Calculated properties

Li2Sn3GeTe6 (C2/m) was studied in PET-OMAD-S (machine-learned potential), where its conventional cell volume equals 643.5 Å³, its number of formula units Z equals 2 and its volume per atom equals 26.81 Å³.

Pb$_{3}$IF$_{5}$ (P$\bar{6}$m2, hexagonal) was studied in r2SCAN, where its volume of the unit cell equals 189.3 Å³, its number of formula units Z equals 1 and its volume per atom equals 21.03 Å³.